First-principles data

## C18H16CuNa2O16 (P-1)
r²SCAN+rVV10 results
elastic tensor component C45: 6.4 GPa
elastic tensor component C46: -3.6 GPa
elastic tensor component C56: -7.0 GPa

## CaS8Zr4 (C2/m)
r²SCAN results
elastic tensor component C44: 14.1 GPa
elastic tensor component C55: 15.7 GPa
elastic tensor component C66: 43.1 GPa
elastic tensor component C15: 0.6 GPa
elastic tensor component C25: -1.3 GPa
elastic tensor component C35: 1.6 GPa